Computed values

According to r2SCAN+rVV10, non-crystalline S60As26Ge14 (remark: a learned potential made the glass) has a density of 2.97 g/cc.

At the r²SCAN level, CaCd3O4 (space group Pm-3m) shows a density of 6.952 g/cc, a nearest-neighbor distance averaged over all atoms of 2.362 Å, a length of lattice vector a of 4.724 Å, an average distance between Ca and its 6 nearest neighbours of 2.362 Å and an average distance between Cd and its 6 nearest neighbours of 2.362 Å.

According to r2SCAN+rVV10, non-crystalline S25Sb50Se25 (remark: a learned potential made the glass) has a density of 4.97 g/cc.

At the r²SCAN level, tetragonal Lu2SnTe (space group I-42d, No. 122) shows a density of 6.270 g/cc, a nearest-neighbor distance averaged over all atoms of 2.922 Å, a length of lattice vector a of 6.689 Å, a lattice parameter c of 14.12 Å and an avg. NN distance at the Lu site (4 neighbors) of 2.952 Å.